Computed values

Formula; Theory; Imaginary part of the dielectric constant due to interband transitions at 0.5 eV; Imaginary part of the dielectric constant due to interband transitions at 0.75 eV; Imaginary part of the dielectric constant due to interband transitions at 1 eV; Imaginary part of the dielectric constant due to interband transitions at 1.25 eV; Imaginary part of the dielectric constant due to interband transitions at 1.5 eV; Imaginary part of the dielectric constant due to interband transitions at 2 eV
anti-Th3P4-type Pr4As3; r²SCAN+rVV10; 61; 15; 11; 16; 15; 10